Task: estimate the r2SCAN result for Ti5MoIn2 (I4/mmm).
Answer: plasma frequency ω$_p$ 1.92 eV, r.m.s. Fermi speed 2.12 ×10⁵ m/s, ρ$_0$ × λ 31.5 ×10⁻¹⁶ Ω m², min. plasma freq. 1.82 eV, largest intraband plasma frequency 2.10 eV and resistivity × MFP along the best axis 23.9 ×10⁻¹⁶ Ω m²

Q: What does r2SCAN give for La3SnGe (Fmmm)?
A: The plasma frequency ω$_p$ is 1.44 eV, the r.m.s. Fermi speed is 3.18 ×10⁵ m/s, the ρ$_0$ × λ is 80.3 ×10⁻¹⁶ Ω m², the min. plasma freq. is 0.91 eV, the largest intraband plasma frequency is 2.14 eV and the resistivity × MFP along the best axis is 39.6 ×10⁻¹⁶ Ω m².

Task: estimate the r2SCAN result for CaScMg2Au4 (R-3m).
Answer: plasma frequency ω$_p$ 5.63 eV, r.m.s. Fermi speed 6.92 ×10⁵ m/s, ρ$_0$ × λ 11.8 ×10⁻¹⁶ Ω m², min. plasma freq. 5.01 eV, largest intraband plasma frequency 5.91 eV and resistivity × MFP along the best axis 10.7 ×10⁻¹⁶ Ω m²

Q: What does r²SCAN+rVV10 give for Sr$_3$Y$_3$MgSe$_8$ (R$\bar{3}$m)?
A: The plasma frequency ω$_p$ is 2.38 eV, the r.m.s. Fermi speed is 5.24 ×10⁵ m/s, the ρ$_0$ × λ is 45.6 ×10⁻¹⁶ Ω m², the min. plasma freq. is 2.32 eV, the largest intraband plasma frequency is 2.41 eV and the resistivity × MFP along the best axis is 44.9 ×10⁻¹⁶ Ω m².

Task: estimate the r2SCAN result for Y$_6$RhPt$_5$ (Immm).
Answer: plasma frequency ω$_p$ 5.80 eV, r.m.s. Fermi speed 7.55 ×10⁵ m/s, ρ$_0$ × λ 11.4 ×10⁻¹⁶ Ω m², min. plasma freq. 5.44 eV, largest intraband plasma frequency 6.37 eV and resistivity × MFP along the best axis 9.71 ×10⁻¹⁶ Ω m²

Q: What does r2SCAN give for GdBi$_4$O$_8$ (Cm)?
A: The plasma frequency ω$_p$ is 0.39 eV, the r.m.s. Fermi speed is 1.62 ×10⁵ m/s, the ρ$_0$ × λ is 591 ×10⁻¹⁶ Ω m², the min. plasma freq. is 0.11 eV, the largest intraband plasma frequency is 0.64 eV and the resistivity × MFP along the best axis is 224 ×10⁻¹⁶ Ω m².

Q: What does r2SCAN give for Sc$_8$PSe$_3$S$_3$ (R$\bar{3}$m)?
A: The plasma frequency ω$_p$ is 2.59 eV, the r.m.s. Fermi speed is 3.28 ×10⁵ m/s, the ρ$_0$ × λ is 27.3 ×10⁻¹⁶ Ω m², the min. plasma freq. is 1.94 eV, the largest intraband plasma frequency is 2.86 eV and the resistivity × MFP along the best axis is 22.4 ×10⁻¹⁶ Ω m².

Q: What does r2SCAN give for Ir$_2$Cu$_3$ (R$\bar{3}$m)?
A: The plasma frequency ω$_p$ is 5.80 eV, the r.m.s. Fermi speed is 4.87 ×10⁵ m/s, the ρ$_0$ × λ is 9.04 ×10⁻¹⁶ Ω m², the min. plasma freq. is 4.00 eV, the largest intraband plasma frequency is 6.51 eV and the resistivity × MFP along the best axis is 7.25 ×10⁻¹⁶ Ω m².

Q: What does r2SCAN give for Ta$_5$Ru$_6$Cu (Immm)?
A: The plasma frequency ω$_p$ is 3.06 eV, the r.m.s. Fermi speed is 3.21 ×10⁵ m/s, the ρ$_0$ × λ is 18.7 ×10⁻¹⁶ Ω m², the min. plasma freq. is 2.53 eV, the largest intraband plasma frequency is 3.89 eV and the resistivity × MFP along the best axis is 12.0 ×10⁻¹⁶ Ω m².

Task: estimate the r2SCAN result for Pd$_8$Zn$_2$Al (C2/m).
Answer: plasma frequency ω$_p$ 4.40 eV, r.m.s. Fermi speed 6.10 ×10⁵ m/s, ρ$_0$ × λ 16.9 ×10⁻¹⁶ Ω m², min. plasma freq. 3.53 eV, largest intraband plasma frequency 5.05 eV and resistivity × MFP along the best axis 13.6 ×10⁻¹⁶ Ω m²

Q: What does r2SCAN give for Ta$_2$RhPt (P4/mmm)?
A: The plasma frequency ω$_p$ is 6.84 eV, the r.m.s. Fermi speed is 6.77 ×10⁵ m/s, the ρ$_0$ × λ is 7.57 ×10⁻¹⁶ Ω m², the min. plasma freq. is 6.75 eV, the largest intraband plasma frequency is 7.03 eV and the resistivity × MFP along the best axis is 7.55 ×10⁻¹⁶ Ω m².

Task: estimate the r2SCAN result for MgCo2Al (P4/mmm).
Answer: plasma frequency ω$_p$ 3.73 eV, r.m.s. Fermi speed 3.93 ×10⁵ m/s, ρ$_0$ × λ 15.4 ×10⁻¹⁶ Ω m², min. plasma freq. 3.47 eV, largest intraband plasma frequency 3.85 eV and resistivity × MFP along the best axis 14.0 ×10⁻¹⁶ Ω m²

Q: What does r²SCAN+rVV10 give for YTe$_2$ (P4/nmm)?
A: The plasma frequency ω$_p$ is 4.97 eV, the r.m.s. Fermi speed is 13.3 ×10⁵ m/s, the ρ$_0$ × λ is 27.3 ×10⁻¹⁶ Ω m², the min. plasma freq. is 0.28 eV, the largest intraband plasma frequency is 6.08 eV and the resistivity × MFP along the best axis is 18.2 ×10⁻¹⁶ Ω m².

Task: estimate the r2SCAN result for Hf3CuZn3 (Imm2).
Answer: plasma frequency ω$_p$ 3.78 eV, r.m.s. Fermi speed 3.51 ×10⁵ m/s, ρ$_0$ × λ 12.7 ×10⁻¹⁶ Ω m², min. plasma freq. 2.62 eV, largest intraband plasma frequency 4.66 eV and resistivity × MFP along the best axis 8.62 ×10⁻¹⁶ Ω m²

Q: What does r2SCAN give for Ni$_4$Pd$_5$Pt$_2$ (C2/m)?
A: The plasma frequency ω$_p$ is 4.41 eV, the r.m.s. Fermi speed is 3.72 ×10⁵ m/s, the ρ$_0$ × λ is 12.3 ×10⁻¹⁶ Ω m², the min. plasma freq. is 4.29 eV, the largest intraband plasma frequency is 4.62 eV and the resistivity × MFP along the best axis is 11.9 ×10⁻¹⁶ Ω m².

Q: What does r2SCAN give for Rh3In2Ga (Cmmm)?
A: The plasma frequency ω$_p$ is 4.86 eV, the r.m.s. Fermi speed is 6.69 ×10⁵ m/s, the ρ$_0$ × λ is 15.3 ×10⁻¹⁶ Ω m², the min. plasma freq. is 4.38 eV, the largest intraband plasma frequency is 5.66 eV and the resistivity × MFP along the best axis is 10.4 ×10⁻¹⁶ Ω m².

Task: estimate the r²SCAN+rVV10 result for Cs$_2$HgTeBr$_6$ (Fm$\bar{3}$m).
Answer: plasma frequency ω$_p$ 0.74 eV, r.m.s. Fermi speed 4.88 ×10⁵ m/s and ρ$_0$ × λ 558 ×10⁻¹⁶ Ω m²

Task: estimate the r2SCAN result for YbAg2Si2 (I4/mmm).
Answer: plasma frequency ω$_p$ 4.39 eV, r.m.s. Fermi speed 5.70 ×10⁵ m/s, ρ$_0$ × λ 14.9 ×10⁻¹⁶ Ω m², min. plasma freq. 4.13 eV, largest intraband plasma frequency 4.88 eV and resistivity × MFP along the best axis 11.8 ×10⁻¹⁶ Ω m²

Task: estimate the r2SCAN result for Fe3Ni3Ir2 (Immm).
Answer: plasma frequency ω$_p$ 3.77 eV, r.m.s. Fermi speed 2.68 ×10⁵ m/s, ρ$_0$ × λ 10.6 ×10⁻¹⁶ Ω m², min. plasma freq. 1.89 eV, largest intraband plasma frequency 4.45 eV and resistivity × MFP along the best axis 7.74 ×10⁻¹⁶ Ω m²

Q: What does r2SCAN give for Sr$_2$CaAl (P4mm)?
A: The plasma frequency ω$_p$ is 2.68 eV, the r.m.s. Fermi speed is 5.92 ×10⁵ m/s, the ρ$_0$ × λ is 43.7 ×10⁻¹⁶ Ω m², the min. plasma freq. is 0.35 eV, the largest intraband plasma frequency is 3.27 eV and the resistivity × MFP along the best axis is 29.5 ×10⁻¹⁶ Ω m².

Task: estimate the r2SCAN result for LaNi4In (Cmmm).
Answer: plasma frequency ω$_p$ 3.34 eV, r.m.s. Fermi speed 3.69 ×10⁵ m/s, ρ$_0$ × λ 17.4 ×10⁻¹⁶ Ω m², min. plasma freq. 3.27 eV, largest intraband plasma frequency 3.41 eV and resistivity × MFP along the best axis 16.7 ×10⁻¹⁶ Ω m²

Q: What does r2SCAN give for AlHf4N2S (P-6m2)?
A: The plasma frequency ω$_p$ is 4.19 eV, the r.m.s. Fermi speed is 5.66 ×10⁵ m/s, the ρ$_0$ × λ is 16.4 ×10⁻¹⁶ Ω m², the min. plasma freq. is 2.84 eV, the largest intraband plasma frequency is 4.72 eV and the resistivity × MFP along the best axis is 13.2 ×10⁻¹⁶ Ω m².

Task: estimate the r2SCAN result for FePd$_2$Pt (P2$_1$/m).
Answer: plasma frequency ω$_p$ 5.59 eV, r.m.s. Fermi speed 5.60 ×10⁵ m/s, ρ$_0$ × λ 10.6 ×10⁻¹⁶ Ω m², min. plasma freq. 5.56 eV, largest intraband plasma frequency 5.63 eV and resistivity × MFP along the best axis 10.5 ×10⁻¹⁶ Ω m²

Task: estimate the r²SCAN+rVV10 result for NbS$_2$ (R$\bar{3}$m).
Answer: plasma frequency ω$_p$ 4.20 eV, r.m.s. Fermi speed 4.68 ×10⁵ m/s, ρ$_0$ × λ 14.1 ×10⁻¹⁶ Ω m², min. plasma freq. 1.64 eV, largest intraband plasma frequency 5.02 eV and resistivity × MFP along the best axis 10.1 ×10⁻¹⁶ Ω m²

Q: What does r2SCAN give for Ni$_{12}$B$_5$As (Immm)?
A: The plasma frequency ω$_p$ is 3.00 eV, the r.m.s. Fermi speed is 2.47 ×10⁵ m/s, the ρ$_0$ × λ is 14.8 ×10⁻¹⁶ Ω m², the min. plasma freq. is 2.68 eV, the largest intraband plasma frequency is 3.27 eV and the resistivity × MFP along the best axis is 12.7 ×10⁻¹⁶ Ω m².

Q: What does r2SCAN give for La$_2$Pd$_4$Ge$_3$As (P4mm)?
A: The plasma frequency ω$_p$ is 4.68 eV, the r.m.s. Fermi speed is 6.27 ×10⁵ m/s, the ρ$_0$ × λ is 14.5 ×10⁻¹⁶ Ω m², the min. plasma freq. is 4.13 eV, the largest intraband plasma frequency is 5.61 eV and the resistivity × MFP along the best axis is 11.0 ×10⁻¹⁶ Ω m².

Task: estimate the r2SCAN result for ordered TaGa$_{0.5}$Al$_{0.5}$ (Cmcm).
Answer: plasma frequency ω$_p$ 2.91 eV, r.m.s. Fermi speed 3.51 ×10⁵ m/s, ρ$_0$ × λ 22.3 ×10⁻¹⁶ Ω m², min. plasma freq. 2.52 eV, largest intraband plasma frequency 3.46 eV and resistivity × MFP along the best axis 15.8 ×10⁻¹⁶ Ω m²

Q: What does r2SCAN give for LaY$_3$Co$_2$ (C2/m)?
A: The plasma frequency ω$_p$ is 1.49 eV, the r.m.s. Fermi speed is 1.77 ×10⁵ m/s, the ρ$_0$ × λ is 41.9 ×10⁻¹⁶ Ω m², the min. plasma freq. is 1.32 eV, the largest intraband plasma frequency is 1.67 eV and the resistivity × MFP along the best axis is 35.6 ×10⁻¹⁶ Ω m².

Task: estimate the r2SCAN result for SrFe$_4$Ge$_6$ (I$\bar{4}$2m).
Answer: plasma frequency ω$_p$ 1.15 eV, r.m.s. Fermi speed 1.20 ×10⁵ m/s, ρ$_0$ × λ 52.8 ×10⁻¹⁶ Ω m², min. plasma freq. 1.06 eV, largest intraband plasma frequency 1.19 eV and resistivity × MFP along the best axis 47.7 ×10⁻¹⁶ Ω m²

Q: What does r2SCAN give for Sc$_2$Pd$_8$Si (Immm)?
A: The plasma frequency ω$_p$ is 3.78 eV, the r.m.s. Fermi speed is 5.62 ×10⁵ m/s, the ρ$_0$ × λ is 20.3 ×10⁻¹⁶ Ω m², the min. plasma freq. is 3.28 eV, the largest intraband plasma frequency is 4.38 eV and the resistivity × MFP along the best axis is 15.2 ×10⁻¹⁶ Ω m².

Q: What does r2SCAN give for Eu$_6$AsO$_{12}$ (R$\bar{3}$)?
A: The plasma frequency ω$_p$ is 0.64 eV, the r.m.s. Fermi speed is 0.63 ×10⁵ m/s, the ρ$_0$ × λ is 82.1 ×10⁻¹⁶ Ω m², the min. plasma freq. is 0.59 eV, the largest intraband plasma frequency is 0.72 eV and the resistivity × MFP along the best axis is 70.2 ×10⁻¹⁶ Ω m².

Task: estimate the r2SCAN result for HfRh$_2$ (Cmmm).
Answer: plasma frequency ω$_p$ 4.59 eV, r.m.s. Fermi speed 4.66 ×10⁵ m/s, ρ$_0$ × λ 11.8 ×10⁻¹⁶ Ω m², min. plasma freq. 3.19 eV, largest intraband plasma frequency 5.43 eV and resistivity × MFP along the best axis 8.72 ×10⁻¹⁶ Ω m²